Simulation summary

r2SCAN+rVV10 gives Ba3MnFeO5(OH)2 (P1) a volume of the conventional unit cell (14 atoms) of 182.0 Å³.